DFT results

In2VTe4 (P-3m1), start: r²SCAN; G₀W₀@r2SCAN; G₀W₀(r²SCAN) bandgap 0.57 eV; minimum direct quasiparticle gap within a single spin channel (G_0W_0, r²SCAN starting point) 0.68 eV; energy separation between spin-up and spin-down conduction band edges from one-shot GW on r2SCAN 0.00 eV; valence band edge spin splitting (G0W0 on r2SCAN) 0.00 eV
ZnGa3Sb4 (I-42m); r2SCAN+rVV10; unsigned quadrupole coupling constant (QCC) of Sb 115 MHz; highest Sb NQR frequency 34.6 MHz
CdZnTeSe (R3m), electrons; r2SCAN + spin-orbit coupling; maximum PF/τ at room temperature 1.3 ×10¹⁰ W/(m K² s); maximum PF/τ at 600 K 3.5 ×10¹⁰ W/(m K² s); maximum PF/τ at 900 K 6.4 ×10¹⁰ W/(m K² s)
W(110) bonded to C(0001) (graphite structure); r2SCAN+rVV10 (remark: this method failed its lab check); work of separation 0.81 J m⁻²; effective work of adhesion min(W_sep, 2γ_metal) 0.81 J m⁻²; equilibrium contact angle 142 °; vs lab value: W on C (graphite): work of adhesion = 0.014 J/m² (in dry N2, not clean surfaces in vacuum; DMT contact model, AFM colloidal probe pull-off)
Sr₂MgAg₄Al₃ (No. 115); r2SCAN; Ag–Al nearest-neighbor distance 2.62 Å; Mg–Ag nearest-neighbor distance 2.74 Å; Sr–Ag nearest-neighbor distance 3.48 Å
LaScZrIr2 (I-4m2); r2SCAN; density 9.76 g/cm³
GeSe2O8 (C2/m); r2SCAN+D3(BJ); volume per atom 14 Å³/atom
FrAg₄Cl₇ (No. 71); r2SCAN+rVV10; plasma energy 2.14 eV; vF,rms 2.82 ×10⁵ m/s; ρλ 34.0 ×10⁻¹⁶ Ω m²; lowest plasma frequency ωp 0.34 eV; plasma frequency along the direction where it is highest 3.21 eV; product of resistivity and electron mean free path along the most favourable axis 16.6 ×10⁻¹⁶ Ω m²
RhV₂Te₆ (No. 12); r2SCAN+rVV10; DOS(EF) 0.24 per eV per atom
Au₂InGaO₄ (No. 164); HSE06; magnetization M 0.0 μB/atom
Y₃Al₃Si₂ (No. 63); r2SCAN; imaginary part of the interband dielectric function at 0.5 eV 39; imaginary part of the interband dielectric function at 0.75 eV 33; imaginary part of the interband dielectric function at 1 eV 28; imaginary part of the interband dielectric function at 1.25 eV 22; imaginary part of the interband dielectric function at 1.5 eV 21; imaginary part of the interband dielectric function at 2 eV 22
Y₅RuAl₄ (No. 123), with the lattice vectors of Sc₅RuAl₄; HSEsol; density of states within about 0.2 eV of the Fermi energy 0.221 states/eV per atom